DFT results

- Mo₄Al₂CN (P-3m1): SevenNet-l3i5 (machine-learned potential) lowest optical-branch frequency at the BZ center (negative for an imaginary mode) 51.34 1/cm